DFT results

## Al2SeTe3Zn (space group P1), CB electrons
r²SCAN + spin-orbit coupling results
Seebeck coefficient at 300 K (doping 1e+18 per cm³): -324 μV/K
Seebeck coefficient at 300 K (doping 1e+19 per cm³): -152 μV/K
Seebeck coefficient at 300 K (doping 1e+20 per cm³): -69 μV/K
Seebeck coefficient at 300 K (doping 1e+21 per cm³): -38 μV/K